Calculations on Al4BaNa2O16Si4 (space group Iba2) with DFT-r2SCAN yield a root-mean-square displacement of Na along one axis at 298 K of 0.121 Å, a root-mean-square displacement of Ba along one axis at 298 K of 0.086 Å, a root-mean-square displacement of Al along one axis at 298 K of 0.074 Å, a root-mean-square displacement of Si along one axis at 298 K of 0.072 Å and a root-mean-square displacement of O along one axis at 298 K of 0.097 Å.
With DFT-r2SCAN, we obtain for MgZnSi2O6 (space group C2/c) a root-mean-square displacement of Mg along one axis at 298 K of 0.077 Å, a root-mean-square displacement of Zn along one axis at 298 K of 0.081 Å, a root-mean-square displacement of Si along one axis at 298 K of 0.064 Å and a root-mean-square displacement of O along one axis at 298 K of 0.083 Å.
Calculations on Li2SnS3 (space group C2/c) with DFT-r2SCAN yield a root-mean-square displacement of Li along one axis at 298 K of 0.173 Å, a root-mean-square displacement of Sn along one axis at 298 K of 0.087 Å and a root-mean-square displacement of S along one axis at 298 K of 0.098 Å.
With DFT-r2SCAN, we obtain for chondrodite (F2Mg5O8Si2) a root-mean-square displacement of Mg along one axis at 298 K of 0.072 Å, a root-mean-square displacement of Si along one axis at 298 K of 0.059 Å, a root-mean-square displacement of O along one axis at 298 K of 0.072 Å and a root-mean-square displacement of F along one axis at 298 K of 0.086 Å.